{"formula": "α-BiTaO4", "xc": "HSE06, on the structure from r2SCANh, of the electrons alone, at long wavelengths", "refractive index in HSE06": 2.232, "birefringence in HSE06": 0.054}